At the DFT (r2SCAN) level, the (001) surface of Mg4CdS5 in I-4m2 shows a surface energy of 0.7 J/m². At the r2SCAN+rVV10 level, CaI2·6H2O in P321 shows an electron density of states mass of 0.38 m_e, an effective density of conduction states at 300 K of 5.9e+18 per cm³, a distance to the next conduction band of 1.69 eV, a hole mass of 1.0 m_e, a hole density of states mass of 7.9 m_e and an effective density of valence states at 300 K of 5.6e+20 per cm³.